Calculated properties

We ran r²SCAN on Ca2PtN2 (I4/mmm) and found that its magnetization M is 0.00 μB per atom.
When ScSbPo3 (R3m) is calculated with HSE06+D3, the magnetization M is 0.00 μB per atom.
When ZrMn6Ge6 (P6/mmm) is calculated with r²SCAN, the magnetization M is 0.00 μB per atom.
When Na2Mn2USe6 (C2/m) is calculated with r2SCAN+rVV10, the magnetization M is 0.91 μB per atom.